Simulation summary

crystal  symmetry  theory  result
half-Heusler BiPdLa  -  r2SCAN+rVV10  unit cell volume (12 atoms) 326.9 Å³; volume per atom 27.24 Å³
ferroelectric lithium tantalate  R3c  PET-MAD-S 1.6 (machine-learned potential)  unit cell volume (hexagonal axes, Z = 6) 314.2 Å³
LuLaS3  Cmcm  DFT-r2SCAN  unit-cell volume 472.8 Å³; number of atoms in the cell 20
In2S3 (indium(III) sulfide)  I4_1md  DFT-PBEsol  unit-cell volume 602.5 Å³; number of atoms in the cell 20; volume per atom 30.13 Å³
TiNi5  Cmmm  HSE03  volume of the conventional unit cell (12 atoms) 133.0 Å³
PdBa  R-3m  DFT-PBEsol  cell volume (hexagonal axes, 12 atoms) 438.5 Å³
Th2FeS5  C2/c  DFT-r2SCAN  cell volume V 691.5 Å³; number of atoms in the cell 32
Bi2BaK2  R-3m  r2SCAN+rVV10  volume of the unit cell (hexagonal axes, 15 atoms) 589.5 Å³
MoNb3  P4/mmm  SevenNet-l3i5 (machine-learned potential)  cell volume (Z = 1) 70.90 Å³
WMoSe6  Cmmm  DFT-PBE  unit-cell volume 1575 Å³; number of formula units Z 6
Si2B2O7  Pmn2_1  DFT-r2SCAN  unit cell volume (22 atoms) 247.3 Å³; volume per atom 11.24 Å³
PbB2O3F2  P3  DFT-r2SCAN  volume of the conventional unit cell (8 atoms) 85.76 Å³
SrCuGa  P63/mmc  PET-OMAD-S (machine-learned potential)  cell volume V (6 atoms) 139.5 Å³
V6CN2  P312  SevenNet-0 (machine-learned potential)  conventional cell volume 95.61 Å³; number of atoms in the cell 9; volume per atom 10.62 Å³
Ga2O3 (gallium(III) oxide)  P-4m2  PET-OMat-S (machine-learned potential)  cell volume V 58.80 Å³; number of formula units Z 1; volume per atom 11.76 Å³
Ba2LiNaSb2  Pmma  r2SCAN+rVV10  conventional cell volume 397.9 Å³; number of formula units Z 2; volume per atom 33.16 Å³